Calculations on CdMoTeO6 (P-421m) with r2SCAN+rVV10 and r2SCAN yield a peak electromechanical coupling k² of the shear thickness mode of 8.7 %, a maximum clamped-film piezoelectric constant e_31,f of 0.86 C m⁻² and a maximum thin-film energy harvesting figure of merit of 3.5 GPa.